Computed values

## TiHfN in I4₁md, No. 109
r2SCAN results
net magnetic moment μ: 0.00 μB/atom

## MoTi₃N₅ in P-6m2, No. 187
r2SCAN results
net magnetic moment μ: 0.00 μB/atom

## Ti₃GeO₈ in C222, No. 21
HSEsol results
net magnetic moment μ: 0.00 μB/atom

## NaCeIrH6 in F-43m
r2SCAN results
net magnetic moment μ: 0.00 μB/atom

## Sn₂CoMg₂ in C2/c, No. 15
r2SCAN results
net magnetic moment μ: 0.00 μB/atom

## AgUVO6 in P21/c
r2SCAN results
net magnetic moment μ: 0.00 μB/atom

## MoAgCsCl₆ in P312, No. 149
r²SCAN+U+rVV10 results
net magnetic moment μ: 0.22 μB/atom

## MgK₂Te₂ in Ibam, No. 72
r²SCAN+rVV10 results
net magnetic moment μ: 0.00 μB/atom

## Sn₂YS₃Cl in R3m, No. 160
r²SCAN+rVV10 results
net magnetic moment μ: 0.00 μB/atom

## lead sesquioxide (Pb₂O₃) in P2₁/c, No. 14
r²SCAN+rVV10 results
net magnetic moment μ: 0.00 μB/atom

## SnVO2 in C2/m
r²SCAN+U results
net magnetic moment μ: 0.00 μB/atom

## In₂TlKTe₄ in I422, No. 97
r²SCAN+rVV10 results
net magnetic moment μ: 0.00 μB/atom

## Ta₃Zr₂Ge₄ in P2₁/c, No. 14
r2SCAN results
net magnetic moment μ: 0.00 μB/atom

## HfCa₄As₄ in R-3m, No. 166
r2SCAN results
net magnetic moment μ: 0.00 μB/atom

## MnPtPuO6 in C2/c
r²SCAN+U results
net magnetic moment μ: 0.78 μB/atom

## MoSnO₂ in P2/c, No. 13
r²SCAN+U results
net magnetic moment μ: 0.00 μB/atom

## Mn3Rh2Se8 in C2/m
r2SCAN results
remark: not the ground state
net magnetic moment μ: 0.85 μB/atom

## CrYTlCl₆ in C2, No. 5
r²SCAN+U+rVV10 results
net magnetic moment μ: 0.44 μB/atom

## Sn₄Pt₄HfLu₃ in P-43m, No. 215
r2SCAN results
net magnetic moment μ: 0.00 μB/atom

## In₂PdNi₅ in I4/mmm, No. 139
r2SCAN results
net magnetic moment μ: 0.23 μB/atom

## EuAmV2O8 in I-4m2
r2SCAN results
net magnetic moment μ: 1.00 μB/atom

## iron arsenic sulfide (FeAsS) in Pmn2₁, No. 31
r2SCAN results
net magnetic moment μ: 0.00 μB/atom

## Cu₂Fr₂F₇ in C2/m, No. 12
r2SCAN results
net magnetic moment μ: 0.09 μB/atom

## W3Co2Al in P2/c
r2SCAN results
remark: the magnetic order is undecided
net magnetic moment μ: 0.38 μB/atom

## PtBaAsO₆ in P312, No. 149
r2SCAN results
net magnetic moment μ: 0.11 μB/atom

## Al₅Ag₃₈Ta₈Sc₂₉ in P4/mmm, No. 123
r2SCAN results
net magnetic moment μ: 0.00 μB/atom

## VPbO₃ in P2₁/m, No. 11, AFM stacking of FM (010) layers
ωB97X results
net magnetic moment μ: 0.00 μB/atom

## InCrI6 in C2
r²SCAN+U+rVV10 results
net magnetic moment μ: 0.00 μB/atom

## NpCu₂Na₂Se₄ in C2/m, No. 12
r2SCAN results
net magnetic moment μ: 0.00 μB/atom

## Pu₃ZnBa₄O₁₂ in P-1, No. 2
r²SCAN+U results
net magnetic moment μ: 0.20 μB/atom

## VMn2As4 in C2/m
r2SCAN results
net magnetic moment μ: 0.00 μB/atom

## Nb₃TaGa₂O₁₂ in Cm, No. 8
r2SCAN results
net magnetic moment μ: 0.00 μB/atom